Calculations on GaAlPN (space group P-4m2) with PBEsol yield a lowest zone-center optical phonon frequency (negative if imaginary) of 91.81 cm⁻¹, a mean coefficient of linear thermal expansion at T = 300 K of 4.765 ppm/K, a Grüneisen parameter at 300 K of 0.799, a constant-pressure heat capacity (Cp) at 300 K of 79.36 J/(mol K) and an entropy at 298.15 K of 78.52 J/(mol K).
Calculations on GaAlAsBi (space group P3m1) with PBEsol yield a lowest zone-center optical phonon frequency (negative if imaginary) of 39.18 cm⁻¹, a mean coefficient of linear thermal expansion at T = 300 K of 4.410 ppm/K, a basal-plane linear expansion coefficient α⊥ at 300 K of 4.076 ppm/K, an αc at 300 K of 5.080 ppm/K, a Grüneisen parameter at 300 K of 0.494 and a constant-pressure heat capacity (Cp) at 300 K of 93.48 J/(mol K).
With PBEsol, we obtain for TiNbMo2 (space group Fm-3m) a lowest zone-center optical phonon frequency (negative if imaginary) of 180.3 cm⁻¹, a mean coefficient of linear thermal expansion at T = 300 K of 6.897 ppm/K, a Grüneisen parameter at 300 K of 1.708, a constant-pressure heat capacity (Cp) at 300 K of 97.04 J/(mol K) and an entropy at 298.15 K of 122.28 J/(mol K).
With PBEsol, we obtain for ikunolite (Bi4S3) (space group R-3m) a lowest zone-center optical phonon frequency (negative if imaginary) of 26.11 cm⁻¹, a mean coefficient of linear thermal expansion at T = 300 K of 15.20 ppm/K, a Grüneisen parameter at 300 K of 1.228, a constant-pressure heat capacity (Cp) at 300 K of 172.69 J/(mol K) and an entropy at 298.15 K of 314.09 J/(mol K).
With PBEsol, we obtain for Nb3Al5 (space group Cmmm) a lowest zone-center optical phonon frequency (negative if imaginary) of 131.4 cm⁻¹, a mean coefficient of linear thermal expansion at T = 300 K of 8.493 ppm/K, a Grüneisen parameter at 300 K of 1.550, a constant-pressure heat capacity (Cp) at 300 K of 183.04 J/(mol K) and an entropy at 298.15 K of 200.80 J/(mol K).
Calculations on TiTaMo2 (space group Fm-3m) with PET-OMAD-S (machine-learned potential) yield a lowest zone-center optical phonon frequency (negative if imaginary) of 156.0 cm⁻¹, a mean coefficient of linear thermal expansion at T = 300 K of 7.530 ppm/K, a Grüneisen parameter at 300 K of 1.706, a constant-pressure heat capacity (Cp) at 300 K of 95.20 J/(mol K) and an entropy at 298.15 K of 130.76 J/(mol K).
With r2SCAN, we obtain for YScO3 (space group R3c) a lowest zone-center optical phonon frequency (negative if imaginary) of 168.7 cm⁻¹, a mean coefficient of linear thermal expansion at T = 300 K of 5.781 ppm/K, a basal-plane linear expansion coefficient α⊥ at 300 K of 5.808 ppm/K, an αc at 300 K of 5.729 ppm/K, a Grüneisen parameter at 300 K of 1.037 and a constant-pressure heat capacity (Cp) at 300 K of 98.75 J/(mol K).
Calculations on Ga2AlBAs4 (space group P-42m) with PBEsol yield a lowest zone-center optical phonon frequency (negative if imaginary) of 79.02 cm⁻¹, a mean coefficient of linear thermal expansion at T = 300 K of 5.240 ppm/K, a Grüneisen parameter at 300 K of 0.716, a constant-pressure heat capacity (Cp) at 300 K of 175.76 J/(mol K) and an entropy at 298.15 K of 223.52 J/(mol K).